Calculated properties

| Formula | Symmetry | Method | Electron DOS mass mde [m_0] | Effective conduction band density of states (300 K) [cm⁻³] | Splitting between the lowest and second-lowest conduction bands [eV] | Effective mass of a hole (m*h) [m_0] | mdh* [m_0] | Effective valence band density of states (300 K) [cm⁻³] |
|---|---|---|---|---|---|---|---|---|
| Hg2Cd2ZnTe5 | I-4m2 | r2SCAN+rVV10 | 0.051 | 2.9e+17 | 1.60 | 0.49 | 1.1 | 2.7e+19 |
| AlZnON | Pmc2₁, #26 | r2SCAN | 0.29 | 4e+18 | 3.07 | 1.0 | 3.0 | 1.3e+20 |